Computed values

We ran PBE0 on triclinic Hf₇O₅₆P₁₆Ru (space group P1) (remark: the magnetic order is undecided) and found that its net moment per formula unit is 2.00 μB.
When hexagonal Mo₂Te₆W (space group P6̄m2) is calculated with HSE06+D3, the net moment per formula unit is 0.00 μB.
When orthorhombic Cu₂Fe₃Ir₃ (space group Cmmm) is calculated with r2SCAN (remark: another spin order may be lower), the net moment per formula unit is 11.08 μB.
When α-Sr2CrO4 (space group I4/mmm) is calculated with PBEsol (remark: not the ground state), the net moment per formula unit is 0.00 μB.